First-principles data

[DFT (PBEsol)] monoclinic Ir₃Se₂Te₄ (No. 12): density of states within about 0.4 eV of the Fermi level = 0.211 states/eV per atom
[DFT-LDA] tetragonal ScZr₃Cu₄ (No. 139), ordered, space group I4/mmm, 50% unlike pairs: density of states within about 0.4 eV of the Fermi level = 1.120 states/eV per atom
[HISS] hexagonal Cu₃Al (No. 194): density of states within about 0.4 eV of the Fermi level = 0.230 states/eV per atom
[DFT (PBEsol)] orthorhombic FeCo₄Pt₆Mn (No. 25): density of states within about 0.4 eV of the Fermi level = 1.091 states/eV per atom, spin polarisation near the Fermi level = -39.58 %, largest spin moment on one atom = 3.397 μB
[DFT (PBEsol)] hexagonal Zr₆GeBi₂ (No. 174): density of states within about 0.4 eV of the Fermi level = 0.746 states/eV per atom, energy relative to the P-62m order with 50% unlike pairs = 95.44 meV/atom
[DFT-LDA] triclinic C₃H₆N₁₀Te₃ (No. 1), under an applied pressure of 2 GPa: density of states within about 0.4 eV of the Fermi level = 0.142 states/eV per atom
[DFT (PBEsol)] cubic MoNi₃ (No. 221): density of states within about 0.4 eV of the Fermi level = 1.416 states/eV per atom, spin polarisation near the Fermi level = 24.73 %, shear modulus (Hill average) = 83.35 GPa, Young's modulus (Hill average) = 224.7 GPa, elastic constant C11 = 322.4 GPa, elastic constant C12 = 208.1 GPa
[r2SCAN meta-GGA] orthorhombic CaZn₂GaAl (No. 22): density of states within about 0.4 eV of the Fermi level = 0.319 states/eV per atom
[optB86b-vdW] trigonal Zr₂Pt₂Se₇Te (No. 156), +1.5% uniaxial deformation along [11̄00], cell otherwise fixed: density of states within about 0.4 eV of the Fermi level = 0.268 states/eV per atom
[r2SCAN meta-GGA] orthorhombic ZrScCu₄Ag₆ (No. 25), superlattice with a 1 + 1 repeat: density of states within about 0.4 eV of the Fermi level = 0.480 states/eV per atom
[r²SCAN+SOC] hexagonal Au₃Ag₃Ga (No. 176): density of states within about 0.4 eV of the Fermi level = 0.274 states/eV per atom
[HSE06 hybrid DFT] trigonal Mg₃IrCu₂ (No. 164): density of states within about 0.4 eV of the Fermi level = 0.256 states/eV per atom
[TM] hexagonal WRh₃ (No. 194): density of states within about 0.4 eV of the Fermi level = 0.711 states/eV per atom
[rVV10] monoclinic C₂H₄Sb₄ (No. 14), (010) plane strained biaxially by +2%: density of states within about 0.4 eV of the Fermi level = 0.182 states/eV per atom, energy relative to the unstrained cell = 2.247 meV/atom, mean in-plane stress, positive in tension = 0.935 GPa
[DFT-LDA] CaMgIn (P31m), neutral Ca-on-Mg antisite, 27-atom cell: density of states within about 0.4 eV of the Fermi level = 0.612 states/eV per atom
[DFT (PBEsol)] orthorhombic Mg₅In₆Ga (No. 71), Mg-site Cd (Cd_Mg) (site 3 of 3), 20% Cd doping: density of states within about 0.4 eV of the Fermi level = 0.394 states/eV per atom
[HSE06 hybrid DFT] AgCuSnTe3 (P21/m), +0.8% uniaxial strain along [100]: density of states within about 0.4 eV of the Fermi level = 0.368 states/eV per atom
[DFT (PBEsol)] Co8Cu (I4/mmm): density of states within about 0.4 eV of the Fermi level = 1.078 states/eV per atom, spin polarisation near the Fermi level = -59.05 %, largest spin moment on one atom = 1.621 μB
[DFT (PBEsol)] cubic W₃Ga (No. 223), Ga-site Al (Al_Ga), 1-in-8 replacement: density of states within about 0.4 eV of the Fermi level = 0.381 states/eV per atom
[r2SCAN meta-GGA] tetragonal YPd₂Si₂ (No. 139), Pd-site Pt (Pt_Pd), 25% Pt doping: density of states within about 0.4 eV of the Fermi level = 0.470 states/eV per atom
[DFT (PBEsol)] trigonal Zr₂₇O₄₉ (No. 156), (112̄0) plane strained biaxially by +0.8% (remark: doubtful: this method may have relaxed the cell to another structure than the given one): density of states within about 0.4 eV of the Fermi level = 0.177 states/eV per atom
[r2SCAN meta-GGA] rhombohedral SrW₆S₈ (No. 148) (remark: doubtful: the cell's symmetry or starting geometry may have kept it from a lower structure): density of states within about 0.4 eV of the Fermi level = 0.478 states/eV per atom
[r2SCAN meta-GGA] tetragonal MgY₂In₉ (No. 123), neutral antisite Y on the In sublattice (Y_In) (site 1 of 4), supercell size: 24 atoms: density of states within about 0.4 eV of the Fermi level = 0.462 states/eV per atom
[DFT (PBEsol)] cubic CaLaAuCu (No. 216): density of states within about 0.4 eV of the Fermi level = 0.666 states/eV per atom
[LAK] trigonal SnGe₇C₄ (No. 156), -0.5% strain applied along the [112̄0] axis: density of states within about 0.4 eV of the Fermi level = 0.128 states/eV per atom
[r²SCAN+SOC] monoclinic Sc₄SiAsS₂ (No. 10), Si-site Zn (Zn_Si), 1-in-4 replacement: density of states within about 0.4 eV of the Fermi level = 0.331 states/eV per atom
[DFT (PBEsol)] orthorhombic TiMnV₄Mo₂ (No. 59), (001) plane strained biaxially by -1.6%: density of states within about 0.4 eV of the Fermi level = 1.069 states/eV per atom, energy relative to the unstrained cell = 5.859 meV/atom, mean in-plane stress, positive in tension = -4.245 GPa
[DFT-LDA] tetragonal Ti₃Nb₃C₄N₂ (No. 99): density of states within about 0.4 eV of the Fermi level = 0.387 states/eV per atom
[TASK] Ta2Au3 (Fmmm): density of states within about 0.4 eV of the Fermi level = 0.552 states/eV per atom
[DFT (PBEsol)] Cu3Si (C2/m): density of states within about 0.4 eV of the Fermi level = 0.306 states/eV per atom
[r2SCAN meta-GGA] Ga3BAs4 (P3m1), neutral B vacancy, 32-atom cell: density of states within about 0.4 eV of the Fermi level = 0.163 states/eV per atom
[vdW-DF2] trigonal Sr₃Sc₂HfO₉ (No. 164): density of states within about 0.4 eV of the Fermi level = 0.752 states/eV per atom